DFT results

| Crystal | Space group | Theory | Total spin moment M_spin with spin–orbit coupling (SOC) [μB per formula unit] |
|---|---|---|---|
| La₇C₃I₁₀ | P1̄ | r2SCAN+rVV10 | 0.19 |
| SnV₂Ta | Ama2 | DFT-r2SCAN | 0.92 |
| Ba2IrO4 | I4/mmm | DFT-r2SCAN | 0.46 |
| Ca3Cm2Sb3O14 | P-1 | DFT-r2SCAN | 12.65 |
| Cs₂SbF₈ | C2/m | DFT-r2SCAN | 1.00 |
| AlPtNi₄ | C2/m | DFT-r2SCAN | 2.31 |
| SnPd₂Ba₅ | I4/mcm | DFT-r2SCAN | 0.46 |
| Co₅Ta₄ | I4/mmm | DFT-r2SCAN | 4.27 |
| Pa₃RbCs₂S₈ | P1 | r2SCAN+rVV10 | 1.74 |
| PtSc₂Si₂ | C2/m | DFT-r2SCAN | 0.52 |
| AuScY₂C | P4/mmm | DFT-r2SCAN | 0.00 |